Calculations on Y₂IrGe₂ [C2/m] with r2SCAN yield a unit cell volume of 414.4 Å³, a number of formula units Z of 4 and a volume per atom of 20.72 Å³. Calculations on CsNaH₂ [P4/nmm] with r2SCAN yield a unit cell volume (8 atoms) of 180.4 Å³. With PBEsol, we obtain for AgCl [P6₃mc] a unit cell volume of 101.9 Å³ and a number of atoms in the cell of 4. With r2SCAN, we obtain for InGaAl₃As₅ [Imm2] a unit cell volume of 477.7 Å³, a number of atoms in the cell of 20 and a volume per atom of 23.89 Å³. With GFN1-xTB (tight binding), we obtain for Cu₈Ru [I4/mmm] a unit cell volume of 251.5 Å³ and a number of formula units Z of 2. Calculations on MgCd₂CoO₄ [Cm] with PBEsol yield a unit cell volume of 219.1 Å³ and a number of atoms in the cell of 16. Calculations on BaGa2Po4 [I422] with PET-MAD-S 1.6 (machine-learned potential) yield a unit cell volume of 531.8 Å³ and a number of formula units Z of 2. Calculations on Sc₃PtCu₂ [P4/mmm] with MACE-MPA-0 (machine-learned potential) yield a unit cell volume of 104.8 Å³, a number of formula units Z of 1 and a volume per atom of 17.47 Å³. With HSE06, we obtain for Ti7AlN2 [Fm-3m] a unit cell volume of 559.2 Å³ and a number of formula units Z of 4. With PET-OMat-S (machine-learned potential), we obtain for TiVWFe5Co4 [P1] a unit cell volume of 138.2 Å³ and a number of formula units Z of 1. Calculations on Cs₂Ho₂PaS₆ [C2/m] with r2SCAN+rVV10 yield a unit cell volume of 682.9 Å³ and a number of atoms in the cell of 22. With RPBE, we obtain for CdSb [Pbca] a unit cell volume (Z = 8) of 505.9 Å³.